DFT results

When Y2Ni4IrGe3 [P-4m2] is calculated with r2SCAN, the shear modulus μ is 42.6 GPa, the modulus of elasticity is 117 GPa, the Poisson ratio is 0.37, the calculated density is 8.67 g cm⁻³, the inverse volume compressibility is 146 GPa and the elastic anisotropy (universal index) is 0.45. We ran HSE06 with spin–orbit coupling on Al0.5Ga0.5N/GaN on GaN(10−10) (remark: this method failed a lab check: barrier for holes) and found that its valence-band edge of Al0.5Ga0.5N above that of GaN is -0.253 eV. When Rb2ZnU3S8 [R3m] is calculated with r2SCAN+rVV10, the effective density of states for holes at T = 300 K is 1.3e+21 per cm³, the E(VB) − E(VB−1) in the spin channel of the valence-band maximum is 0.00 eV and the absolute energy difference between the majority- and minority-spin VBMs is 1.66 eV. We ran HSE06 on TeBrCl [P21/c] and found that its computed smallest direct gap is 1.92 eV. When ZrAu3 [Pmmn] is calculated with r2SCAN, the DOS(E_F) is 0.49 per eV per atom. We ran r2SCAN+rVV10 on K2Li2USe4 [C2/m] (at 300 K) and found that its v_median of heat carriers along the axis of smallest κ is 1.1 km s⁻¹ and its median τ of heat-carrying phonons along the direction of lowest κ is 11 ps. When a vacancy on the Si sublattice (V_Si) in Sr2SiS4 [P21/m] (in the growth that favours it most) is calculated with r2SCAN with HSE06 band edges (remark: further charges may be stable; By its imaginary polar vibration the perfect crystal would distort at 0 K, and these numbers are for the undistorted form), the formation energy (charge +2, Fermi level at VBM) is -0.94 eV, the formation energy (charge +1, Fermi level at VBM) is 0.53 eV, the formation energy (charge 0, Fermi level at VBM) is 1.84 eV, the formation energy (charge -1, Fermi level at VBM) is 3.93 eV, the formation energy (charge -2, Fermi level at VBM) is 4.86 eV and the formation energy (charge -3, Fermi level at VBM) is 7.48 eV. We ran r2SCAN on Er2(SeO3)3 [P-1] (at 300 K) and found that its κ_ph ∥ a is 2.4 W/(m K), its lattice thermal conductivity along [010] is 1.8 W/(m K) and its c-axis phonon thermal conductivity k_ph is 1.8 W/(m K). We ran r2SCAN+rVV10 on RbYMgTe3 [Cmcm] and found that its bulk modulus B is 22 GPa. We ran r2SCAN on Ca3Mg2Cu2P4 [P-3m1] (at 300 K) and found that its cubic-to-harmonic force ratio in percent at classical thermal displacements is 19, its percent of heat-carrying phonon scattering due to four-phonon processes is 6 and its percent of lattice heat conduction due to interband phonon tunneling is 4. We ran r2SCAN with spin–orbit coupling on mobile electrons in KH2PO4 [P-1] and found that its thermopower at 600 K for a doping level of 1e+18 cm⁻³ is -500 uV/K, its thermopower at 600 K for a doping level of 1e+19 cm⁻³ is -304 uV/K and its thermopower at 600 K for a doping level of 1e+20 cm⁻³ is -128 uV/K. We ran r2SCAN on Zn10SeSTe8 [C222] and found that its orientationally averaged effective hole mass (harmonic average) is 0.256 m0. When NpZrN2 [R-3m] is calculated with r2SCAN, the volume is 13.5 Å^3/atom. When the 119Sn Mössbauer parameters of La2MnPt4Sn3 [P-4m2] is calculated with r2SCAN, the site-averaged isomer shift δ_IS (CaSnO3 or SnO2 reference) is 1.54 mm/s. When CaPdBN [P4/nmm] is calculated with r2SCAN, the unscreened Drude plasma frequency ħω_p is 1.61 eV, the smallest principal value of unscreened ħω_p is 0.81 eV, the solar absorptivity of the opaque material is 61 %, the light transmittance τ_v of a 10 nm layer is 52 %, the hyperbolic bandwidth is 0.52 eV and the average interband contribution to Im(ε) in the 800–2500 nm range is 11. We ran PBEsol on MgZrNi2 [P4/mmm] (remark: without LO-TO splitting) and found that its highest phonon wavenumber at q = 0 (without LO–TO splitting) is 292 cm^-1.